DFT results

## Bi₂B₃Br₃ [I4/mcm]
r²SCAN+rVV10 results
net magnetic moment: 0.00 μB per formula unit

## Hf₂TaFe [Fmmm]
r2SCAN results
remark: another spin order may be lower
net magnetic moment: 0.90 μB per formula unit

## RbTi2NbBi4 [C2/m]
r2SCAN results
net magnetic moment: 0.00 μB per formula unit

## CBi [C2/m]
r²SCAN+rVV10 results
net magnetic moment: 0.00 μB per formula unit